DFT results

Formula & Symmetry & Theory & Elastic constant (C11) [GPa] & Elastic constant (C12) [GPa] & Elastic constant (C13) [GPa] & Elastic constant (C22) [GPa] & Elastic constant (C23) [GPa] & Elastic constant (C33) [GPa] \\
\hline
Mo2Ir2PtB5 & Imm2 & r2SCAN meta-GGA & 493 & 186 & 170 & 601 & 202 & 464 \\